Within r2SCAN with HSE06 band edges, a film of V5Si3 on SiGe(100) is found to have an electron injection barrier of 0.677 eV and a hole injection barrier of 0.358 eV.